| Formula | Symmetry | Method | Density of states within about 0.2 eV of the Fermi level [states/eV per atom] |
|---|---|---|---|
| SbGa3N2P2 | P3m1, #156 | PBEsol+D3(BJ) | 0.210 |